Calculated properties

HSE06 predicts that SrGa2P4O14(001) surface (space group P-1) (top layer half a layer of Ga, then O, from the bulk band edges) has an E_vac − E_VBM of 9.0 eV.
N12 gives a free-standing 2D crystal of ZnPbTe2 (space group R3m) (2 layers thick) (remark: doubtful) an E_vac − E_VBM of 5.0 eV.
r²SCAN predicts that the (01-12) surface of ZnIrF6 (space group R-3) has an E_vac − E_VBM of 7.6 eV.
HSE06 predicts that InAuSe2(105) surface (space group I-42m) (top layer Se, then Au and In, from the bulk band edges) has an E_vac − E_VBM of 6.2 eV.
r2SCAN+rVV10 gives the (100) surface of PdS2O7 (space group I4/m) an E_vac − E_VBM of 7.1 eV.
r²SCAN predicts that xenotime ErPO4(100) surface (remark: 4f levels left out) has an E_vac − E_VBM of 7.6 eV.
HSE06 predicts that the (0001) surface of LaIr3Si7 (space group R-3c) (ending in 3 Si over Ir3Si, from the bulk band edges) has an E_vac − E_VBM of 5.1 eV.
r2SCAN+U gives RuCoSrO6(10-11) surface (space group P312) (top layer 2 O, then Ru, from the bulk band edges) an E_vac − E_VBM of 5.9 eV.
HSE06 gives rock-salt PbSe(210) surface (space group Fm-3m) (top layer half a layer of PbSe, then PbSe, from the bulk band edges) an E_vac − E_VBM of 4.6 eV.
HSE06 predicts that the (110) surface of HgZn3S4 (space group Pmn21) (ending in HgS over ZnS, from the bulk band edges) has an E_vac − E_VBM of 6.5 eV.
r²SCAN gives ZnBaO2(0001) surface (space group P3_121) (top layer half a layer of Ba, then O, from the bulk band edges) an E_vac − E_VBM of 4.3 eV.
r2SCAN+D4 gives cuprite Cu2O(311) surface (slab thickness = 3.8 Å) an E_vac − E_VBM of 5.0 eV. Experimentally, Cu2O (Pn-3m) has a surface ionisation energy of 5.4 eV.
HSE06 gives GaZn3YBaO7(11-20) surface (space group P6_3mc) (top layer half a layer of Zn2O4, then BaYZnGaO3, from the bulk band edges) an E_vac − E_VBM of 6.9 eV.
r2SCAN+rVV10 predicts that the (1-11) surface of Au2SnF8 (space group P-1) (ending in F over F and AuF, from the bulk band edges) has an E_vac − E_VBM of 9.0 eV.
r2SCAN+U predicts that NiMg2SrF8(010) surface (space group Cmmm) (top layer F, then F and SrMg2NiF4, from the bulk band edges) has an E_vac − E_VBM of 7.9 eV.
r2SCAN+rVV10 gives CdAg2GeS4(010) surface (space group Pc) an E_vac − E_VBM of 6.0 eV.
r2SCAN+rVV10 gives the (110) surface of Ca5Ga2Sb6 (space group Pbam) (ending in Ga over Sb, from the bulk band edges) an E_vac − E_VBM of 4.5 eV.
HSE06 gives In2GeS4(001) surface (space group Pnma) (top layer S, then S, from the bulk band edges) an E_vac − E_VBM of 6.1 eV.
HSE06 predicts that Ca2P2S6(011) surface (space group P2_1/c) (top layer CaS, then 4 S, from the bulk band edges) has an E_vac − E_VBM of 6.5 eV.
HSE06 predicts that MnLaSbO(101) surface (space group P4/nmm) (top layer La, then MnO, from the bulk band edges) has an E_vac − E_VBM of 3.2 eV.
r²SCAN gives low-temperature WLa2O6(001) surface (top layer O, then O and 2 O, from the bulk band edges) an E_vac − E_VBM of 5.9 eV.
HSE06 predicts that Al4Ga2O9(0001) surface (space group P-3c1) (top layer Al, then 3 O and Al, from the bulk band edges) has an E_vac − E_VBM of 7.5 eV.
HSE06 predicts that the (001) surface of FeAl2 (space group Fddd) (ending in FeAl2 over FeAl2, from the bulk band edges) has an E_vac − E_VBM of 4.4 eV.
HSE06 predicts that RuLaBa2O6(11-20) surface (space group R-3) (top layer half a layer of O, then O, from the bulk band edges) has an E_vac − E_VBM of 6.0 eV.